Computed values

crystal  symmetry  case  expt.  functional  remark  result
KLiF2  R-3m  -  -  DFT (PBEsol)  -  ⟨ε∞⟩ 1.726; isotropically averaged refractive index n(λ → ∞) 1.314; optical birefringence (extraordinary minus ordinary) -0.017
Ta4Pt3  P6/mmm  -  -  EAM (force field)  -  lowest zone-centre optic mode frequency (negative when imaginary) 49.41 cm⁻¹
rubidium dichloroiodide  #166  -  -  r2SCAN+rVV10  -  electron density-of-states effective mass 2.2 m0; effective density of states in the conduction band at 300 K 7.9e+19 cm^-3; ΔE to next CB 3.43 eV; hole mass 1.4 m0; density of states effective mass of holes 3.5 m0; valence-band effective DOS at 300 K 1.6e+20 cm^-3
Ca3Zn2Sb4  C2/m  -  -  r2SCAN+rVV10  -  interband contribution to ε2 at 0.5 eV 22; interband contribution to ε2 at 0.75 eV 17; interband contribution to ε2 at 1 eV 19; interband contribution to ε2 at 1.25 eV 14; interband contribution to ε2 at 1.5 eV 14; interband contribution to ε2 at 2 eV 11
Rb8Na15AgSb8Se32  #82  -  -  r2SCAN, without spin-orbit coupling, averaged at 300 K, over all directions  -  average hole effective mass 6.21 m0
RbC  #71  -  -  HSE06 hybrid DFT  -  computed minimum direct energy gap 4.471 eV
Ba3Pb(BO3)3  #148  -  -  r2SCAN meta-GGA  -  atomic volume 14.7 A^3/atom
Sr2CrMoO6  C2/m  (111) surface, ending in 2 O over O  -  r2SCAN+U  -  average surface stress (fxx + fyy)/2 (positive in tension) 0.1 N/m
Ti4VCo3  #47  -  -  r2SCAN meta-GGA  -  stiffness coefficient c44 73.6 GPa; stiffness coefficient c55 77.7 GPa; stiffness coefficient c66 80.5 GPa
C4H4O4  P21/c  -  -  r2SCAN+rVV10  -  mean C Bader volume 7.9 Å^3; mean H Bader volume 3.3 Å^3; mean O Bader volume 15.9 Å^3
Si/Ge0.25Si0.75 heterojunction, pseudomorphic on Ge0.25Si0.75(110)  -  -  the interface of Si with Si0.75Ge0.25: conduction band offset = 20 meV, or 0.02 eV (Si0.75Ge0.25's edge is the higher, film, SiGe compressively strained on unstrained Si, type II, heavily doped, uncertainty at least 60 meV, X-ray photoelectron spectroscopy); the interface of Si0.75Ge0.25 with Si: valence band offset = 0.13 eV (Si0.75Ge0.25's edge is the higher)  HSE06 + spin-orbit coupling  -  conduction-band offset (Ge0.25Si0.75 minus Si) 0.134 eV; valence-band offset (Si minus Ge0.25Si0.75) -0.152 eV; computed bandgap of Si 1.05 eV; computed bandgap of Ge0.25Si0.75 1.04 eV
Ti3AlC  #63  -  -  r2SCAN meta-GGA  metallic, and in good metals electrons carry most of the heat  B/G 1.37; longitudinal sound velocity 8.35 km/s; transverse sound velocity 5.08 km/s; average sound velocity 5.61 km/s; Debye temperature TD 687 K; minimum lattice thermal conductivity 1.7 W/(m K)
TiNiAuZn  #216  -  -  r2SCAN meta-GGA  -  occupation n_3d per Zn atom 10; zinc 3d band centre (filled states only, Fermi level at zero) -7.58 eV
NaPu5Cl12  #12  -  -  r2SCAN+rVV10  -  magnetic moment per atom 1.61 μ_B/atom
Ba3SnGe2O8  P-3m1  -  -  r2SCAN meta-GGA  has imaginary modes; without LO-TO splitting  highest Γ-point phonon frequency 804 cm⁻¹
CsPN2  #227  -  -  r2SCAN meta-GGA  -  lowest zone-centre optic mode frequency (negative when imaginary) 153.3 cm⁻¹
Ag2HgGeTe3S  #8  hole transport  -  r2SCAN + spin-orbit coupling  The undoped crystal's own electrons and holes change the coefficient by 10 μV/K or more up to 10¹⁹ per cm³ at 600 K and up to 10²⁰ at 900 K, and the second set's often at heavier doping and lower temperature too. Those values, of which some even have their sign reversed, hang on the gap, and on giving electrons and holes the same relaxation time. r2SCAN usually makes a gap too narrow. HSE06 gives these bands a gap of 0.62 eV  Seebeck coefficient S at T = 300 K and doping concentration 1e+18 cm⁻³ 362 uV/K; Seebeck coefficient S at T = 300 K and doping concentration 1e+19 cm⁻³ 192 uV/K; Seebeck coefficient S at T = 300 K and doping concentration 1e+20 cm⁻³ 107 uV/K; Seebeck coefficient S at T = 300 K and doping concentration 1e+21 cm⁻³ 49 uV/K
HfTi5Rh6  #71  -  -  r2SCAN meta-GGA  -  d ln μ/d ln V of the magnetic moment μ 2.81; bulk modulus (K) 198 GPa
MnNbO4  #119  -  -  r2SCAN+U  -  shortest Nb–O distance 1.94 Å; shortest Mn–O distance 1.97 Å
TiVO4  P-421m  -  -  DFT (PBEsol)  -  atomic volume 10.0 A^3/atom
CaFeAsF  #129  at T = 600 K  -  r2SCAN meta-GGA  -  κ_lat 3.3 W/(m K); isotopically pure κph 3.3 W/(m K); κL at 100 nm grain size 2.6 W/(m K); phonon thermal diffusivity 1.3 mm²/s; isochoric volumetric heat capacity 2.46 MJ/(m³ K); mode-heat-capacity-weighted average anharmonic linewidth as a percentage of frequency 2.8
Ni3GaGe3  R-3  -  -  r2SCAN meta-GGA  -  mean atoms-in-molecules (AIM) charge on Ni -0.26 e; mean atoms-in-molecules (AIM) charge on Ga 0.42 e; mean atoms-in-molecules (AIM) charge on Ge 0.12 e
Rh5Ir  #65  -  -  r2SCAN meta-GGA  -  width of the hyperbolic frequency range 0.00 eV; mean imaginary part of the interband dielectric function from 800 to 2500 nm 65
C2/m CoGe(110) on top of P21/m ZrS3(001)  -  -  -  r2SCAN+rVV10  -  shortest nearest-neighbor distance across the interface 2.10 Å; interfacial dipole 0.00699 eV
CaAl4O7  C2/c  -  -  PBE0  -  computed band-gap energy 6.56 eV
SmIrSb  #62  -  -  r2SCAN meta-GGA  -  spectral reflectance R(λ) at 450 nm 41 %; spectral reflectance R(λ) at 550 nm 39 %; spectral reflectance R(λ) at 633 nm 43 %; spectral reflectance R(λ) at 650 nm 44 %
Y3Ru  #63  -  -  r2SCAN meta-GGA  -  zz component of the Ru electric-field-gradient tensor in its principal axis system -5.07 ×10²¹ V/m²; electric field gradient asymmetry η at the ruthenium nucleus 0.45; magnitude of the Ru quadrupole coupling constant 56.4 MHz; highest-frequency Ru NQR line 16.3 MHz
La2Au3Al6  P-62m  -  -  r2SCAN meta-GGA  -  atomic volume 21.1 A^3/atom
Mg3Nb2O8  #64  free carriers (electrons)  -  HSE06 + spin-orbit coupling  -  Seebeck coefficient S at T = 600 K and doping concentration 1e+18 cm⁻³ -755 uV/K; Seebeck coefficient S at T = 600 K and doping concentration 1e+19 cm⁻³ -557 uV/K; Seebeck coefficient S at T = 600 K and doping concentration 1e+20 cm⁻³ -360 uV/K; Seebeck coefficient S at T = 600 K and doping concentration 1e+21 cm⁻³ -172 uV/K
ZrGe0.75Si0.25  Pnma  random alloy  -  r2SCAN meta-GGA  -  heat of formation -0.90 eV per atom
Hf5Ge4  #62  -  -  r2SCAN meta-GGA  -  atomic volume 18.6 A^3/atom
Na2Al(OH)4Cl  #129  free carriers (electrons)  -  r2SCAN + spin-orbit coupling  -  Seebeck coefficient S at T = 600 K and doping concentration 1e+18 cm⁻³ -485 uV/K; Seebeck coefficient S at T = 600 K and doping concentration 1e+19 cm⁻³ -289 uV/K; Seebeck coefficient S at T = 600 K and doping concentration 1e+20 cm⁻³ -117 uV/K